First-principles data

Formula  Space group  Method  Result
monoclinic Rb2AuCuSe2  No. 12  PET-OMAD-S+D3(BJ) (machine-learned potential)  unit-cell volume (Z = 2) 367.3 Å³
Li3O  R-3c  r2SCAN  unit-cell volume (hexagonal axes, 24 atoms) 425.0 Å³; volume per atom 17.71 Å³
cubic Fe9Rh3Ir4  No. 221  r2SCAN  unit-cell volume 213.3 Å³; number of formula units Z 1
beta-elemental tin  No. 141  GFN1-xTB (tight binding)  unit-cell volume (4 atoms) 88.91 Å³; volume per atom 22.23 Å³
tetragonal Li2GeP2  No. 122  r²SCANh  unit-cell volume (Z = 4) 373.0 Å³
monoclinic Ni4GeSi3  No. 6  LDA  unit-cell volume 94.12 Å³; number of atoms in the cell 8; volume per atom 11.77 Å³
cubic Ac4Be3O9  No. 199  r2SCAN  unit-cell volume 916.5 Å³; number of atoms in the cell 64
tetragonal Ba2GaTaO6  No. 123  PET-OMAD-S (machine-learned potential)  unit-cell volume (Z = 1) 131.6 Å³